Compound	Space group	Functional	Remark	Formation enthalpy [eV atom⁻¹]	experiment
PtZnSn	Pnma, No. 62	r²SCAN+rVV10	-	-0.43	-
B<sub>2</sub>AsBi	P-4m2, No. 115	PET-OMat-S (machine-learned potential)	-	0.53	-
Li2CaTl	Fm-3m	r²SCAN	-	-0.30	-
BaBe<sub>2</sub>O<sub>3</sub>	P6<sub>3</sub>/mmc, No. 194	r²SCAN+rVV10	-	-2.88	-
γ-MoC	P-6m2, No. 187	rSCAN	doubtful: it includes the strain energy of another functional's geometry	-0.23	formation enthalpy = -8.4 kJ/mol, or -0.0435 eV/atom (simple hexagonal, 298 K)
Rb<sub>3</sub>Mo<sub>2</sub>Br<sub>9</sub>	R3m, No. 160	r²SCAN+rVV10	-	-1.34	-
PbS	P4<sub>2</sub>/mmc, No. 131	r²SCAN	-	-0.23	PbS (Fm-3m): formation enthalpy = -100 kJ/mol (298 K)
SrGa2	P6/mmm	SCAN	doubtful: it includes the strain energy of another functional's geometry	-0.60	-
Na3TlF6	R3	r²SCAN	-	-2.61	-
Ti3MnRh2Si3	Amm2	r²SCAN	-	-0.89	-
RbFeCl₃	C2/c, No. 15	r²SCAN+U	-	-1.67	-
AgBr<sub>5</sub>Cl<sub>4</sub>	P-4, No. 81	r²SCAN+rVV10	-	-0.17	-